First-principles data

r2SCAN predicts that the lanthanum aluminum germanide LaAlGe₂ [P-3m1] has a net moment of 0.00 μB/formula unit. PBEsol gives the thallium lanthanum oxide TlLaO₃ [Pnma] a magnetic moment per formula unit of 0.00 μB. r2SCAN gives Fe7CuAl14 [P4/mmm] a total magnetic moment of 0.00 μB/formula unit. r2SCAN predicts that the iron protactinium sulfide FePa₂S₆ [P2₁/c] has a net magnetic moment of 0.00 μB/formula unit. HSE06 gives the sodium lanthanum tin selenide Na₃La₃Sn₂Se₈ [C2] a total spin moment of 0.00 μB/formula unit. PBEsol predicts that the Ni-Fe compound NiFe [R-3m] has a total spin moment per formula unit of 3.07 μB. r²SCAN+rVV10 predicts that the cesium lithium tantalum sulfide CsLi₂TaS₄ [I-42m] has a total spin moment of 0.00 μB per formula unit. HSEsol predicts that Ba₂P₂S₆ [P2₁/c] has a total magnetic moment of 0.00 μB/formula unit. HSE06+D3 predicts that the thorium zinc carbide ThZn₂C₂ [P-3m1] has a total magnetic moment of 0.00 μB per formula unit. r2SCAN gives the thallium niobium oxide TlNbO₃ [R-3] a magnetic moment of 0.00 μB per formula unit. PBE gives the ytterbium nickel silicide Yb₂NiSi [R3m] a magnetic moment of 0.00 μB/formula unit. HSE06 gives Ba₃GeO₄ [Pmn2₁] a net moment of 0.00 μB/formula unit. HSE12s gives the cobalt tungsten fluoride CoWF₆ [R-3] a net magnetic moment per f.u. of 1.00 Bohr magnetons. r²SCAN+U predicts that the thallium barium plutonium oxide TlBa₂PuO₆ [C2/m] has a total magnetic moment per formula unit of 0.00 μB. r²SCAN+U predicts that NaMn(CO3)2 [P-1] has a magnetic moment of 0.00 μB per formula unit. r²SCAN+rVV10 gives Cr2OTeI2 [Pmm2] (remark: another spin order may be lower) a total magnetic moment of 6.19 μB per formula unit. r2SCAN gives the strontium lanthanum carbide SrLa₂C₆ [P2₁/c] a net magnetic moment of 0.00 μB/formula unit. r²SCAN+rVV10 predicts that Sn2GeO4 [Pbam] has a net magnetic moment of 0.00 μB per formula unit. r²SCAN+U predicts that the manganese iron fluoride Mn₂FeF₆ [P-1] has a total magnetic moment of 6.00 μB per formula unit. PBE+D4 predicts that the copper oxide CuO [P6₃mc] (remark: doubtful) has a total magnetic moment of 0.21 μB/formula unit. r²SCAN+rVV10 gives MnTeMoO₆ [P2₁2₁2] (remark: not the ground state) a magnetic moment of 5.00 μB per formula unit. B3LYP gives the Ce-Ni-Al compound CeNi₂Al₃ [P6/mmm] a net moment of 0.98 μB/formula unit. r2SCAN predicts that ScSbS₃ [P2₁/m] has a total magnetic moment of 0.00 μB per formula unit. r²SCAN+U predicts that FeNaIO₆ [C2] has a magnetic moment of 0.00 μB per formula unit. HSE06 predicts that Ag2HgSnSeS3 [P1] has a total spin moment of 0.00 μB/formula unit. r2SCAN gives the Sc-Ta-Co compound ScTaCo₆ [Fm-3m] a total spin moment of 5.62 μB per formula unit. r2SCAN gives the barium titanium oxide Ba₂TiO₄ [Fddd] a net magnetic moment of 0.00 μB per formula unit. r2SCAN gives the Nb-Ni compound Nb₃Ni [Pm-3n] a total spin moment of 0.00 μB per formula unit. r2SCAN predicts that the Rh-Sn compound Rh₃Sn [Pm-3m] has a magnetic moment per formula unit of 0.00 μB. r2SCAN gives Ga3AlTa2Sb2O16 [P1] a net magnetic moment per f.u. of 0.00 Bohr magnetons. r²SCAN+U predicts that Ba2CoTiO6 [P-3m1] has a magnetic moment per formula unit of 0.00 μB. r²SCAN+U gives the iron oxide FeO₂ [C2/m] a net moment of 0.00 μB/formula unit.